formula & symmetry & method & r2SCAN gap without SOC [eV] \\
\hline
Al$_4$SnSe$_7$ & Pmn2$_1$ & DFT (r2SCAN) & 2.60 \\
YGa$_2$BO$_6$ & C2/c & DFT (r2SCAN) & 4.19 \\
Y2Ti2O7 & C2/m & DFT (r2SCAN) & 4.39 \\
Rb3Ac2InO6 & C2/m & DFT (r2SCAN) & 2.72 \\
Cs$_3$Cd$_2$GeBr$_9$ & P$\bar{3}$m1 & DFT (r2SCAN) & 1.27 \\
BaTe$_3$ (barium tritelluride) & P$\bar{4}$2$_1$m & DFT (r2SCAN) & 1.11 \\
Zn$_3$(TeO$_3$)$_2$Cl$_2$ & C2/m & DFT (r2SCAN) & 3.01 \\
LiAgTe & F-43m & DFT (r2SCAN) & 1.22 \\
Sr$_2$ScTaS$_6$ & P2$_1$/c & DFT (r2SCAN) & 1.25 \\
KNa$_4$Cl$_5$ & R$\bar{3}$m & DFT (r2SCAN) & 5.83 \\
RbNaPtS$_2$ & Cmc2$_1$ & DFT (r2SCAN) & 1.48 \\
SrZnCl$_4$ & I4$_1$/a & DFT (r2SCAN) & 5.26 \\